Computed values

Ca3Al2O6 (tricalcium aluminate) [#139]
functional: BSE on r2SCAN
linear dichroism of the O K edge: 0.96 Mb
depth of the O K edge's first peak under the conduction band by the Bethe-Salpeter equation: 1.3 eV